DFT results

| Crystal | Symmetry | Theory | Calculated band gap by G0W0, before the exciton [eV] |
|---|---|---|---|
| monoclinic K2TlAc3Se6 | C2/m | G0W0@r2SCAN, before the exciton | 3.53 |
| scheelite-type RbTcO4 | - | G0W0@r2SCAN, before the exciton | 6.62 |
| cubic SrSiF6 | Fm-3m | G0W0@r2SCAN, before the exciton | 12.36 |
| cubic perovskite RbCaF3 | - | G0W0@r2SCAN, before the exciton | 11.12 |
| monoclinic K2HfCl6 | P2_1/c | G0W0@r2SCAN, before the exciton | 7.50 |